DFT results

crystal	space group	system	theory	remark	result
Hf2Te3	C2/m	-	r²SCAN+rVV10	-	Hf 5d PDOS at EF (states/eV/Hf atom) 0.77; Te 5s PDOS at EF (states/eV/Te atom) 0.008; Te 5p PDOS at EF (states/eV/Te atom) 0.090
LaPN2	C2/c	-	r²SCAN	-	cV(298 K) 0.388 kJ/(kg K)
MnGeP2	I-42d	on the r2SCAN structure	mTASK	-	calculated energy gap 1.90 eV
Y3Mg3PdZn2	P-62m	-	r²SCAN	-	electric field gradient Vzz at Pd 1.14 ×10²¹ V/m²; quadrupole asymmetry parameter for palladium 0.00; Pd quadrupolar coupling constant CQ (absolute value) 18.2 MHz; highest NQR transition frequency for Pd 5.45 MHz; electric field gradient Vzz at Zn 0.83 ×10²¹ V/m²; quadrupole asymmetry parameter for zinc 0.00
LiCuNpS3	Cmcm	-	HSE06	-	calculated energy gap 2.02 eV
GaAl3As2Sb2	Cm	-	PET-OMat-S (machine-learned potential)	-	Debye characteristic temperature from elastic data 308.7 K
Be2Hg2STe3	Pmm2	-	PET-MAD-S 1.6 (machine-learned potential)	without LO-TO splitting	highest optical phonon frequency at Γ 476 cm^-1
Ca2CdAs2	Cmc21	-	HSE06+SOC	-	relaxation-time-normalized electrical conductivity of the undoped crystal parallel to the a axis at 900 K 0.00034 ×10¹⁸ per Ω m s; intrinsic σ/τ along b at 900 K 0.00020 ×10¹⁸ per Ω m s; relaxation-time-normalized electrical conductivity of the undoped crystal parallel to the c axis at 900 K 0.00020 ×10¹⁸ per Ω m s